hybrid DFT (HSE06) run on Ag7AsS6 (space group P213) finished: calculated least direct gap = 1.50 eV, calculated band gap with spin-orbit coupling = 1.44 eV
hybrid DFT (HSE06) run on Cu3SeI (space group P1) finished: calculated least direct gap = 1.28 eV, calculated band gap with spin-orbit coupling = 1.27 eV, calculated least direct gap with spin-orbit coupling = 1.27 eV